- C27H24FeN2 (space group P1, triclinic): r²SCAN+rVV10 number of electrons in occupied 2p states per C atom 2.8, occupied C 2p band center relative to the valence band maximum -5.53 eV